We ran GGA-PBE on CsCl-type ruthenium monosilicide [Pm-3m] and found that its ρ is 8.47 g/cm3, its energy above the lowest-energy combination of other phases is 7 meV/atom, its atomisation energy per atom is 6.28 eV atom⁻¹ and its density of states at the Fermi energy is 0.14 per eV per atom. In the lab, RuSi (Pm-3m) shows a density of 8.5 g/cm³ (β, B2).
We ran r²SCAN on Ni17La2 [R-3m] and found that its ρ is 8.73 g/cm3, its energy above the lowest-energy combination of other phases is 25 meV/atom, its atomisation energy per atom is 4.70 eV atom⁻¹ and its density of states at the Fermi energy is 1.00 per eV per atom.
We ran r²SCAN on BaTaS3 [P63/mmc] and found that its ρ is 5.81 g/cm3, its atomisation energy per atom is 5.53 eV atom⁻¹ and its density of states at the Fermi energy is 0.23 per eV per atom. Measurements on it find a density of 5.8 g/cm³ (hexagonal, BaVS3 type).
When TiNbSi [P3m1] is calculated with GGA-PBEsol, the ρ is 5.575 g/cm3, the mean nearest-neighbour (NN) spacing is 2.531 Å, the unit cell dimension a is 3.259 Å, the cell parameter along the c axis is 5.469 Å and the ⟨d⟩ from the Si site to its 6 NNs is 2.532 Å.
We ran r²SCAN on CsAgCl2 [P4/nmm] and found that its ρ is 4.09 g/cm3, its energy above the lowest-energy combination of other phases is -7 meV/atom and its atomisation energy per atom is 3.01 eV atom⁻¹.
We ran r²SCAN on ScTaFe4 [F-43m] and found that its ρ is 8.93 g/cm3, its energy above the lowest-energy combination of other phases is 9 meV/atom, its atomisation energy per atom is 5.23 eV atom⁻¹ and its density of states at the Fermi energy is 0.59 per eV per atom.
When TaCu2RbO5 [P4/mmm] is calculated with r2SCAN+rVV10, the ρ is 6.29 g/cm3, the energy above the lowest-energy combination of other phases is 209 meV/atom and the atomisation energy per atom is 5.27 eV atom⁻¹.
We ran r2SCAN+rVV10 on TlNa2KBr4 [Imma] and found that its ρ is 4.05 g/cm3, its energy above the lowest-energy combination of other phases is 47 meV/atom and its atomisation energy per atom is 3.02 eV atom⁻¹.
When NiSi (nickel monosilicide) [Pmmn] is calculated with r2SCAN+rVV10, the ρ is 6.42 g/cm3, the energy above the lowest-energy combination of other phases is 56 meV/atom, the atomisation energy per atom is 5.30 eV atom⁻¹ and the density of states at the Fermi energy is 0.25 per eV per atom. Measurements on NiSi (Pnma) find a density of 5.93 g/cm³.
When LiMgRuGa [F-43m] is calculated with GGA-PBE, the ρ is 5.70 g/cm3, the energy above the lowest-energy combination of other phases is 8 meV/atom, the atomisation energy per atom is 3.35 eV atom⁻¹ and the density of states at the Fermi energy is 0.41 per eV per atom.
We ran r²SCAN on Bi2Te [P-3m1] and found that its ρ is 8.89 g/cm3, its energy above the lowest-energy combination of other phases is 161 meV/atom, its atomisation energy per atom is 2.27 eV atom⁻¹ and its density of states at the Fermi energy is 0.63 per eV per atom.
We ran r2SCAN+rVV10 on SbAsO3 [C2/c] and found that its ρ is 4.93 g/cm3, its energy above the lowest-energy combination of other phases is 35 meV/atom and its atomisation energy per atom is 4.24 eV atom⁻¹.
When TlSe-type InKS2 [I4/mcm] is calculated with r²SCAN, the ρ is 3.52 g/cm3.
When BiPrBa4Se4 [I4/mmm] is calculated with GGA-PBE, the ρ is 5.53 g/cm3, the energy above the lowest-energy combination of other phases is 35 meV/atom and the density of states at the Fermi energy is 0.016 per eV per atom.
When UBa2Na2O2S4 [P-1] is calculated with r2SCAN+rVV10, the ρ is 4.73 g/cm3, the energy above the lowest-energy combination of other phases is -40 meV/atom and the atomisation energy per atom is 5.13 eV atom⁻¹.
When RbMnH3 [P63/mmc] is calculated with r²SCAN, the ρ is 2.91 g/cm3 and the atomisation energy per atom is 2.37 eV atom⁻¹.
When PdNaKTe2 [Imm2] is calculated with r²SCAN, the ρ is 4.63 g/cm3 and the energy above the lowest-energy combination of other phases is 40 meV/atom.
When Cr2LiF6 [R3] is calculated with GGA-PBE, the ρ is 3.41 g/cm3, the energy above the lowest-energy combination of other phases is 54 meV/atom, the atomisation energy per atom is 4.44 eV atom⁻¹ and the density of states at the Fermi energy is 0.35 per eV per atom.
When GeOsS [Pmn21] is calculated with r²SCAN, the ρ is 10.16 g/cm3, the energy above the lowest-energy combination of other phases is -34 meV/atom and the atomisation energy per atom is 5.30 eV atom⁻¹.
We ran r2SCAN+rVV10 on PtBrCl [R-3m] and found that its ρ is 6.85 g/cm3, its energy above the lowest-energy combination of other phases is 22 meV/atom and its atomisation energy per atom is 3.40 eV atom⁻¹.
We ran r²SCAN on CrKCsO4 [P3m1] and found that its ρ is 3.50 g/cm3, its energy above the lowest-energy combination of other phases is 16 meV/atom and its atomisation energy per atom is 4.48 eV atom⁻¹.
We ran r²SCAN on Na3PO4 [I-42d] and found that its ρ is 2.90 g/cm3, its energy above the lowest-energy combination of other phases is 29 meV/atom and its atomisation energy per atom is 4.59 eV atom⁻¹. Experimentally, Na3PO4 (P-421c) has a cohesive energy of 3550.7 kJ/mol (enthalpy of atomisation at 298.15 K).
When LiClO4 [P-43m] is calculated with GGA-PBE, the ρ is 2.45 g/cm3, the energy above the lowest-energy combination of other phases is 174 meV/atom and the atomisation energy per atom is 3.04 eV atom⁻¹. When LiClO4 (Pnma) is measured, the density is 2.4284 g/cm³ (298 K).
We ran r²SCAN on LaNiPb [P-6m2] and found that its ρ is 9.11 g/cm3, its atomisation energy per atom is 4.25 eV atom⁻¹ and its density of states at the Fermi energy is 0.555 per eV per atom.
When VO(AsO4) (vanadyl arsenate) [P4/n] is calculated with r2SCAN+U, the ρ is 4.08 g/cm3 and the energy above the lowest-energy combination of other phases is 6 meV/atom.
When ZrCe2O6 [P2_1/m] is calculated with r²SCAN, the ρ is 6.80 g/cm3, the energy above the lowest-energy combination of other phases is 43 meV/atom and the atomisation energy per atom is 7.09 eV atom⁻¹.
We ran r2SCAN+rVV10 on NaLiZnBr4 [Pc] and found that its ρ is 3.32 g/cm3, its energy above the lowest-energy combination of other phases is 43 meV/atom and its atomisation energy per atom is 2.88 eV atom⁻¹.
We ran r²SCAN on Na2BiSbS4 [P2/m] and found that its ρ is 4.48 g/cm3, its energy above the lowest-energy combination of other phases is 34 meV/atom and its atomisation energy per atom is 3.16 eV atom⁻¹.
When BiMg3As [C2/m] is calculated with GGA-PBEsol, the ρ is 4.859 g/cm3, the mean nearest-neighbour (NN) spacing is 2.739 Å, the unit cell dimension a is 15.90 Å, the unit-cell parameter b is 4.501 Å, the cell parameter along the c axis is 7.693 Å and the conventional unit cell angle β is 117.6 deg.
We ran r²SCAN on CuCs3O2 [P2_1/m] and found that its ρ is 4.88 g/cm3, its energy above the lowest-energy combination of other phases is 10 meV/atom and its atomisation energy per atom is 3.07 eV atom⁻¹.
When BaTe2 (barium ditelluride) [Pa-3] is calculated with GGA-PBE, the ρ is 4.56 g/cm3, the energy above the lowest-energy combination of other phases is 117 meV/atom and the atomisation energy per atom is 3.33 eV atom⁻¹.
When TlCrSe2 [P-3m1] is calculated with r²SCAN, the ρ is 7.24 g/cm3, the energy above the lowest-energy combination of other phases is -5 meV/atom and the atomisation energy per atom is 3.38 eV atom⁻¹.